Computed values

r2SCAN+rVV10 run on Fr₂KAmCl₆ (francium potassium americium chloride) [Fm3̄m, no. 225] finished: effective density of states at the valence band edge at room temperature = 1e+21 cm⁻³, VB1–VB2 splitting in the spin channel of the VBM = 0.00 eV, separation of the valence-band edges of the two spin channels = 1.80 eV
r2SCAN+U run on CrSnF₄ (chromium tin fluoride) [I4₁md, no. 109] finished: effective density of states at the valence band edge at room temperature = 1.5e+21 cm⁻³, VB1–VB2 splitting in the spin channel of the VBM = 0.00 eV, separation of the valence-band edges of the two spin channels = 1.83 eV
DFT-r2SCAN run on Ag3Mn(IO3)6 [P-1] finished: effective density of states at the valence band edge at room temperature = 5.2e+20 cm⁻³, VB1–VB2 splitting in the spin channel of the VBM = 0.06 eV, separation of the valence-band edges of the two spin channels = 0.12 eV
r2SCAN+U run on U₂Cs₃SCl₁₀ [I4/mmm, no. 139] finished: effective density of states at the valence band edge at room temperature = 7e+20 cm⁻³, VB1–VB2 splitting in the spin channel of the VBM = 1.11 eV, separation of the valence-band edges of the two spin channels = 1.24 eV